Computed values

## Zn3MgSe3Te in P3m1, -0.5% (11-20) biaxial strain
PET-OMAD-S (machine-learned potential) results
energy relative to the unstrained cell: 0.353 meV/atom
mean in-plane stress, positive in tension: -0.453 GPa

## TiSi2-type Al2Ru, (001) biaxial strain, ε_∥ = -3%, ε_⊥ = 0
r2SCAN results
energy relative to the unstrained cell: 37.21 meV/atom
mean in-plane stress, positive in tension: -15.68 GPa

## BiMg6SbN in F-43m, +1% (001) biaxial strain
PET-OMat-S (machine-learned potential) results
energy relative to the unstrained cell: 0.452 meV/atom
mean in-plane stress, positive in tension: 0.379 GPa

## BaSbAs in P21/m, under uniaxial strain of -0.5% in the [001] direction
r2SCAN results
energy relative to the unstrained cell: 0.139 meV/atom
uniaxial stress, positive in tension: -0.242 GPa

## ThSrCl6 in R-3, shear strain of +1.5% between the [11-20] and [0001] directions
r2SCAN+D4 results
energy relative to the unstrained cell: 0.257 meV/atom
shear stress: 0.172 GPa

## Zn2CdMg2Se5 in I-4m2, +3.6% [100] uniaxial strain, lateral dimensions fixed
PET-MAD-S 1.6 (machine-learned potential) results
energy relative to the unstrained cell: 8.469 meV/atom
uniaxial stress, positive in tension: 2.940 GPa

## Sn3SeTe2 in P-3m1, under uniaxial strain of +1% in the [0001] direction
r2SCAN results
energy relative to the unstrained cell: 0.478 meV/atom
uniaxial stress, positive in tension: 0.506 GPa

## rock-salt SrO in Fm-3m, +1.2% shear strain between [001] and [110]
r2SCAN results
energy relative to the unstrained cell: 0.449 meV/atom
shear stress: 0.658 GPa

## SnGe7Si4 in P1, +1.6% (001) biaxial strain
r2SCAN results
energy relative to the unstrained cell: 6.502 meV/atom
mean in-plane stress, positive in tension: 2.782 GPa

## C15 Co2Nb in Fd-3m, under uniaxial strain of -3.6% in the [111] direction
r2SCAN results
remark: doubtful
energy relative to the unstrained cell: 20.10 meV/atom

## RhAgCaH6 in F-43m, under uniaxial strain of +0.75% in the [001] direction
PET-OMat-S (machine-learned potential) results
energy relative to the unstrained cell: 0.096 meV/atom
uniaxial stress, positive in tension: 0.451 GPa

## Al5ScN6 in P-4m2, -1.6% (110) biaxial strain
PET-MAD-S 1.6 (machine-learned potential) results
energy relative to the unstrained cell: 4.664 meV/atom
mean in-plane stress, positive in tension: -4.411 GPa

## Pt3V in Pm-3m, (001) biaxial strain, ε_∥ = +3%, ε_⊥ = 0
CHGNet 0.3.0 (machine-learned potential) results
energy relative to the unstrained cell: 34.66 meV/atom
mean in-plane stress, positive in tension: 11.56 GPa

## CdMg3Te4 in P-43m, under uniaxial strain of -1.5% in the [111] direction
PET-MAD-S 1.6 (machine-learned potential) results
energy relative to the unstrained cell: 1.043 meV/atom
uniaxial stress, positive in tension: -0.671 GPa

## Ta2BiInO8 in P-1, -0.8% (001) biaxial strain
r2SCAN results
energy relative to the unstrained cell: 1.329 meV/atom
mean in-plane stress, positive in tension: -2.130 GPa

## Li7TaO6 in R3, +1.2% uniaxial strain along [0001]
PET-MAD-S 1.6+D3(BJ) (machine-learned potential) results
energy relative to the unstrained cell: 0.620 meV/atom
uniaxial stress, positive in tension: 1.875 GPa